Calculated properties

We ran GGA-PBEsol on bismuth(III) fluoride (BiF$_{3}$) (#63) and found that its volume of the unit cell is 216.3 Å³ and its number of atoms in the cell is 16.
When Na$_{2}$LiSn (#194) is calculated with GGA-PBE, the cell volume (8 atoms) is 220.2 Å³.
We ran r²SCAN on PbHg$_{2}$Zn$_{2}$Se$_{5}$ (#119) and found that its unit-cell volume is 565.4 Å³ and its number of atoms in the cell is 20.
We ran r2SCAN+D3 on copper monoiodide (CuI) (#156) and found that its conventional cell volume (12 atoms) is 313.7 Å³ and its volume per atom is 26.14 Å³.
We ran r²SCAN on Sr$_{3}$Hf$_{2}$O$_{7}$ (#68) and found that its cell volume (Z = 4) is 698.4 Å³.
When Cd$_{2}$HgS$_{3}$ (#119) is calculated with PET-OMat-S+D3(BJ) (machine-learned potential), the volume of the conventional unit cell is 305.2 Å³ and the number of atoms in the cell is 12.
When Mg$_{9}$Er$_{2}$Mn$_{4}$Pb$_{8}$ (#8) is calculated with GGA-PBE, the unit cell volume (Z = 2) is 1147 Å³ and the volume per atom is 24.93 Å³.
When Zr$_{4}$P$_{3}$Te (#187) is calculated with r²SCAN, the unit-cell volume is 160.6 Å³ and the number of atoms in the cell is 8.
We ran r2SCAN+D4 on tellurium(I) iodide (TeI) (#164) and found that its volume of the unit cell is 157.2 Å³, its number of atoms in the cell is 4 and its volume per atom is 39.31 Å³.
When AlB$_{2}$N$_{2}$P (#156) is calculated with DFT-LDA, the cell volume is 121.0 Å³ and the number of atoms in the cell is 12.
We ran GGA-PBEsol on NbAu3Zn2 (P4/mmm) and found that its unit cell volume (6 atoms) is 95.47 Å³ and its volume per atom is 15.91 Å³.
We ran WC on BaCu2Si2N (I4/mmm) and found that its unit-cell volume is 196.5 Å³ and its number of formula units Z is 2.
We ran DFT-LDA on Ge2Sn3SiN8 (C2) and found that its cell volume (28 atoms) is 344.7 Å³.
We ran r²SCAN on Sr$_{2}$Ga$_{3}$Si$_{4}$ (#12) and found that its unit cell volume is 3256 Å³, its number of atoms in the cell is 144 and its volume per atom is 22.61 Å³.
We ran r2SCAN+rVV10 on CaHg$_{2}$Cd$_{2}$O$_{4}$(OH)F (#12) and found that its unit cell volume is 682.6 Å³, its number of atoms in the cell is 48 and its volume per atom is 14.22 Å³.
We ran SevenNet-l3i5 (machine-learned potential) on Co$_{3}$Pd$_{8}$ (#12) and found that its unit cell volume (Z = 2) is 314.8 Å³.
When potassium azide (KN$_{3}$) (#166) is calculated with GGA-PBEsol, the volume of the unit cell (hexagonal axes, Z = 3) is 241.8 Å³ and the volume per atom is 20.15 Å³.
We ran MACE-MPA-0 (machine-learned potential) on Zr$_{27}$O$_{49}$ (#156) and found that its unit cell volume is 913.1 Å³ and its number of atoms in the cell is 76.
We ran rev-vdW-DF2 on Nb (Im-3m) and found that its conventional cell volume (2 atoms) is 36.09 Å³.
When dimagnesium titanate (Mg$_{2}$TiO$_{4}$) (#164) is calculated with MACE-MPA-0 (machine-learned potential), the conventional cell volume (Z = 2) is 164.1 Å³.
When BiReO$_{5}$ (#2) is calculated with r2SCAN+rVV10, the unit-cell volume is 219.2 Å³, the number of atoms in the cell is 14 and the volume per atom is 15.66 Å³.
When LaPtGe (#109) is calculated with r²SCAN, the unit-cell volume (Z = 4) is 276.8 Å³ and the volume per atom is 23.07 Å³.
When NaMoSO (R3m) is calculated with GGA-PBEsol, the volume of the unit cell (hexagonal axes) is 160.5 Å³, the number of formula units Z is 3 and the volume per atom is 13.37 Å³.
When BiNbTe4 (Pmn21) is calculated with DFT-LDA, the unit cell volume (Z = 2) is 362.3 Å³.
We ran PBE+U on LiMnP2O7 (P21) and found that its unit cell volume is 270.2 Å³ and its number of formula units Z is 2.
When w-indium mononitride is calculated with optB88-vdW, the conventional cell volume (Z = 2) is 63.95 Å³.
We ran r²SCAN on NbCo$_{3}$Zn$_{2}$ (#123) and found that its unit cell volume (6 atoms) is 77.23 Å³ and its volume per atom is 12.87 Å³.
We ran r²SCAN on Ta6NiPd (Pm-3) and found that its volume of the conventional unit cell (8 atoms) is 134.0 Å³.
When TiVB$_{4}$ (#71) is calculated with GGA-PBEsol, the unit cell volume (Z = 2) is 96.01 Å³ and the volume per atom is 8.001 Å³.
We ran r²SCAN on Ti$_{2}$VAu (#225) and found that its cell volume is 258.6 Å³ and its number of atoms in the cell is 16.
When Sr$_{2}$Rh$_{3}$Sb (#166) is calculated with r²SCAN, the volume of the unit cell (hexagonal axes, Z = 3) is 368.1 Å³ and the volume per atom is 20.45 Å³.
When RhCo$_{3}$Ir$_{5}$ (#44) is calculated with GGA-PBEsol (remark: doubtful), the unit cell volume is 230.3 Å³ and the number of atoms in the cell is 18.